Computed values

amorphous HfSiO$_4$ with a crystalline Re overlayer, interfacial oxygen 7 nm⁻²
functional: DFT (r2SCAN)
remark: a learned potential made the glass; this method failed its lab check
WF_eff: 4.992 eV

amorphous Al$_2$O$_3$ with a crystalline Ta$_3$TiN$_4$ overlayer, interfacial oxygen 7 nm⁻²
functional: DFT (r2SCAN)
remark: a learned potential made the glass; this method failed its lab check
WF_eff: 5.275 eV

amorphous ZrO$_2$ with an AlSi$_3$ overlayer
functional: DFT (r2SCAN)
remark: a learned potential made the glass; this method failed a lab check: effective work function on HfO₂
WF_eff: 3.712 eV

amorphous ZrO$_2$ with a W$_3$Co overlayer
functional: DFT (r2SCAN)
remark: a learned potential made the glass; this method failed a lab check: effective work function on HfO₂
WF_eff: 4.121 eV

Ir3Ba on amorphous HfO2
functional: DFT (r2SCAN)
remark: a learned potential made the glass; this method failed a lab check: effective work function on HfO₂
WF_eff: 3.77 eV

amorphous HfO$_2$ with an Os$_3$Hf overlayer
functional: DFT (r2SCAN)
remark: a learned potential made the glass; this method failed a lab check: effective work function on HfO₂
WF_eff: 3.99 eV

amorphous Al$_2$O$_3$ with a crystalline PtTc overlayer, interfacial oxygen 7 nm⁻²
functional: DFT (r2SCAN)
remark: a learned potential made the glass; this method failed its lab check
WF_eff: 6.266 eV